DFT results

MACE-MPA-0+D3(BJ) (machine-learned potential) gives ilmenite SnMgO3 a unit cell volume (hexagonal axes, Z = 6) of 343.5 Å³.

DFT (r2SCAN) gives Rh2PdNi3Ca6 in Immm, orthorhombic a volume of the unit cell of 477.3 Å³ and a number of formula units Z of 2.